Calculated properties

Ba3Sr3Ga4 [Amm2] was studied in r²SCAN, where its total magnetic moment per formula unit equals 0.18 μB.
La5AgSn3 [P63/mcm] was studied in r²SCAN, where its total magnetic moment equals 2.0 μB per formula unit.